Computed values

Crystal & Functional & Splitting between the top two valence bands at the VBM [eV] \\
\hline
zincblende GaSb & a calculation of effective masses (r2SCAN on HSE06's structure, without spin-orbit coupling) & 0.00 \\